Task: estimate the r2SCAN result for Ti10GeSb6 (P-31m).
Answer: theoretical electronic band gap 0.00 eV

Task: estimate the HSE06 result for SnIn2MgO6 (R3).
Answer: theoretical electronic band gap 3.46 eV